monoclinic RuRhCrFeP4 (Pm)
functional: DFT (PBEsol)
volume of the unit cell (8 atoms): 98.44 Å³

tetragonal La2Pt2Au (P4/mbm)
functional: DFT (PBEsol)
volume of the unit cell: 230.0 Å³
number of formula units Z: 2

rhombohedral ZrICl (R3m)
functional: DFT (r2SCAN)
volume of the unit cell (hexagonal axes): 246.1 Å³
number of formula units Z: 3

triclinic AgCrF6 (P-1)
functional: r²SCAN+U
unit cell volume (Z = 1): 103.2 Å³